DFT results

| Compound | Space group | Theory | Volume per atom [A^3/atom] |
|---|---|---|---|
| Mn3Pd5 | Cmmm | r²SCAN | 15 |